First-principles data

At the PET-OMat-S (machine-learned potential) level, HfSnS₄ in Cmmm, no. 65 shows a conventional cell volume of 280.3 Å³ and a number of atoms in the cell of 12.

At the PBEsol level, La₄CuAu₂Ge in Pmm2, no. 25 shows a volume of the conventional unit cell of 207.3 Å³ and a number of formula units Z of 1.

According to SevenNet-0 (machine-learned potential), HfNiSi₂ in Pmn2₁, no. 31 has a unit-cell volume (Z = 2) of 113.1 Å³.

At the r²SCAN level, BaNi₂Zn₃ in Cmcm, no. 63 shows a unit-cell volume of 423.8 Å³ and a number of atoms in the cell of 24.

According to r2SCAN+rVV10, Ce₂H(NH₂)N₂ in Pm, no. 6 has a volume of the conventional unit cell (Z = 1) of 95.36 Å³.

According to HSE06, GaAlN₂ in R3m, no. 160 has a unit cell volume (hexagonal axes) of 261.2 Å³, a number of formula units Z of 6 and a volume per atom of 10.89 Å³.

According to r2SCAN+D4, Ag₂Zn₂AlGaSe₆ in P1, no. 1 has a conventional cell volume of 285.5 Å³ and a number of formula units Z of 1.

According to HSE06+D3, CBrF₃ in Cmc2₁, no. 36 has a cell volume V (Z = 4) of 374.7 Å³.